{"compound": "Co2Si-type Sr2Ge", "system": "mobile holes (h⁺)", "method": "r2SCAN + spin-orbit coupling", "remark": "The undoped crystal's own electrons and holes change the coefficient by 10 μV/K or more up to 10¹⁸ per cm³ at 600 K and up to 10¹⁹ at 900 K, and the second set's often at heavier doping and lower temperature too. Those values, of which some even have their sign reversed, hang on the gap, and on giving electrons and holes the same relaxation time. r2SCAN usually makes a gap too narrow", "(S²σ/τ)_max at T = 300 K [×10¹⁰ W/(m K² s)]": 11, "(S²σ/τ)_max at T = 600 K [×10¹⁰ W/(m K² s)]": 19, "(S²σ/τ)_max at T = 900 K [×10¹⁰ W/(m K² s)]": 24}